Simulation summary

the Ti-Rh-Pt compound TiRh2Pt5 [Pbam, #55] was studied in r2SCAN meta-GGA, where its interband ε2 averaged over 800–2500 nm equals 83. Negative charge carriers (e⁻) in Te3Se4 [C2/m, #12] was studied in HSE06 + spin-orbit coupling, where its thermopower at 300 K for a doping level of 1e+18 cm⁻³ equals 1 μV K⁻¹, its thermopower at 300 K for a doping level of 1e+19 cm⁻³ equals 1 μV K⁻¹, its thermopower at 300 K for a doping level of 1e+20 cm⁻³ equals 2 μV K⁻¹ and its thermopower at 300 K for a doping level of 1e+21 cm⁻³ equals 10 μV K⁻¹. Within HSE06 + spin-orbit coupling, positive charge carriers (holes) in Sr3Co(CN)3 [P6_3/m, #176] is found to have a max. power factor/τ (T = 300 K) of 20 ×10¹⁰ W/(m K² s), a max. power factor/τ (T = 600 K) of 25 ×10¹⁰ W/(m K² s) and a max. power factor/τ (T = 900 K) of 25 ×10¹⁰ W/(m K² s). Within r²SCAN+rVV10, P42/nmc Zn3P2(101) on P-3m1 La2O3(0001) is found to have an ideal work of separation (W_sep) of 1.28 J/m², a shortest film–substrate distance of 2.00 Å and an interface dipole of 1.42 eV. Chlorine substituting for oxygen in In6MoO12 (indium molybdenum oxide) [R-3, #148] (at (0.02, 0.18, 0.88), Wyckoff 18f, defect E_form minimized over allowed chemical potentials) was studied in r²SCAN with HSE06 band edges (remark: further charges may be stable), where its ΔEf(q = +1) with the Fermi energy at the VBM equals -1.47 eV. Within r2SCAN meta-GGA, CaCo4P2 (calcium cobalt phosphide) [P4_2/mnm, #136] (remark: With all its spins parallel, the crystal lies 0.32 meV per spin above this order in r2SCAN, which is far less than in the model. So its spins don't follow the model, and none of these values can be relied on) is found to have a mean atomic spin moment of cobalt including its induced spin density of 1.1 Bohr magnetons. The (100) surface plane of Li2PtSb (lithium platinum antimonide) [F-43m, #216] (terminated by LiPt over LiSb and, on the other side, terminated by LiSb over LiPt) was studied in r2SCAN meta-GGA, where its mean specific surface energy equals 0.91 J/m² and its average isotropic surface stress (positive = tensile) equals 0.7 N/m. KAl3SnP4 (potassium aluminum tin phosphide) [P3m1, #156] (temperature: 300) was studied in Boltzmann equation in r²SCAN+rVV10, where its direction-averaged lattice contribution to the thermal conductivity at 300 K from Boltzmann transport theory at the r2SCAN level equals 10.98 W/(m·K), its lattice thermal conductivity along the least conductive direction at 300 K (dispersion-corrected r2SCAN) equals 2.60 W/(m·K), its lattice thermal conductivity anisotropy κ_max/κ_min at 300 K (dispersion-corrected r2SCAN) equals 5.8, its r2SCAN+vdW average phonon linewidth-to-frequency ratio at 300 K equals 0.6 % and its relative coherence contribution to the lattice thermal conductivity at 300 K (BTE, r2SCAN) equals 0.81 %. the Sr-Mg-Ag-Ga compound Sr2MgAg4Ga3 [P-4m2, #115] was studied in PET-OMAD-S (machine-learned potential), where its VRH shear modulus G equals 18.24 GPa, its aggregate Young's modulus Y (VRH) equals 49.37 GPa, its elastic stiffness coefficient c11 equals 76.36 GPa, its elastic stiffness coefficient c12 equals 35.54 GPa, its elastic stiffness coefficient c13 equals 52.39 GPa and its elastic stiffness coefficient c33 equals 74.64 GPa. Within r2SCAN meta-GGA, a BeAl2SiN4(210) slab [Pmn2_1, #31] is found to have a surface energy γ of 2.33 J/m². Within r2SCAN meta-GGA, SrMo6S8 (strontium molybdenum sulfide) [R-3, #148] is found to have a rate of change of the top mode's frequency with pressure of 4.4 cm-1/GPa, a Grüneisen parameter of the highest-frequency mode of 0.60 and a B of 60 GPa. Within r2SCAN meta-GGA, SrAuSn4 [Cmcm] is found to have a calculated band-gap energy (incl. SOC) of 0.00 eV. Cs3Au2Br (cesium gold bromide) [P4/mmm, #123] was studied in MACE-MPA-0 (machine-learned potential), where its mean atomic volume equals 41.3 Å³/atom. Rh2TiGe (rhodium titanium germanide) [I4/mmm, #139] was studied in r2SCAN meta-GGA, where its absorptive part of the interband relative permittivity at 0.5 eV equals 38, its absorptive part of the interband relative permittivity at 0.75 eV equals 26, its absorptive part of the interband relative permittivity at 1 eV equals 18, its absorptive part of the interband relative permittivity at 1.25 eV equals 23, its absorptive part of the interband relative permittivity at 1.5 eV equals 22 and its absorptive part of the interband relative permittivity at 2 eV equals 25. Within HSE06 hybrid DFT, Se2Cl2 [P2_1/c, #14] is found to have a calculated minimum vertical gap between the valence and conduction bands of 3.10 eV and a calculated band-gap energy (incl. SOC) of 3.04 eV. Within r2SCAN meta-GGA, TlBi2F7 (thallium bismuth fluoride) [P2_1/c, #14] is found to have a calculated electronic band gap of 4.80 eV. Within r2SCAN meta-GGA, LaZnSbO [P4/nmm, #129] (at 600 kelvin) is found to have a cubic-to-harmonic force ratio in percent at classical thermal displacements of 27, a percentage contribution of four-phonon processes to the scattering of heat-carrying phonons of 21 and a percentage contribution of tunneling to thermal conductivity of 9. NbCr2Si6 [C222] was studied in r2SCAN meta-GGA, where its log-log slope of magnetic moment versus volume equals 6.10 and its bulk modulus −V(∂P/∂V) equals 184 GPa. Holes in Tl2TeCl6 [Fm-3m] was studied in HSE06 + spin-orbit coupling, where its max. power factor/τ (T = 300 K) equals 21 ×10¹⁰ W/(m K² s), its max. power factor/τ (T = 600 K) equals 30 ×10¹⁰ W/(m K² s) and its max. power factor/τ (T = 900 K) equals 34 ×10¹⁰ W/(m K² s). Within r²SCAN + spin-orbit coupling, holes in ScInSe3 [Cmc21] (remark: The undoped crystal's own electrons and holes change the coefficient by 10 μV/K or more up to 10¹⁹ per cm³ at 900 K, and the second set's often at heavier doping and lower temperature too. Those values hang on the gap, and on giving electrons and holes the same relaxation time. r2SCAN usually makes a gap too narrow. HSE06 gives these bands a gap of 1.29 eV) is found to have a thermopower at 900 K for a doping level of 1e+18 cm⁻³ of 195 μV K⁻¹, a thermopower at 900 K for a doping level of 1e+19 cm⁻³ of 419 μV K⁻¹, a thermopower at 900 K for a doping level of 1e+20 cm⁻³ of 240 μV K⁻¹ and a thermopower at 900 K for a doping level of 1e+21 cm⁻³ of 96 μV K⁻¹. Zr2PtSi2 (zirconium platinum silicide) [C2/m, #12] was studied in r2SCAN meta-GGA, where its absorptive part of the interband relative permittivity at 0.5 eV equals 60, its absorptive part of the interband relative permittivity at 0.75 eV equals 33, its absorptive part of the interband relative permittivity at 1 eV equals 25, its absorptive part of the interband relative permittivity at 1.25 eV equals 26, its absorptive part of the interband relative permittivity at 1.5 eV equals 24 and its absorptive part of the interband relative permittivity at 2 eV equals 21. The (11-20) surface of Sc2AlH2 [P-3m1] was studied in r2SCAN meta-GGA, where its work function equals 2.89 eV. Within r2SCAN meta-GGA, LaRh2Sb (lanthanum rhodium antimonide) [Pnma, #62] is found to have a calculated electronic band gap of 0.00 eV. Within r²SCAN+rVV10, Fddd TiGe2(111) on I4/mmm TiH2(101) is found to have an ideal work of separation (W_sep) of 1.58 J/m², a shortest film–substrate distance of 2.16 Å and a Φ(film) − Φ(substrate) of 0.349 eV.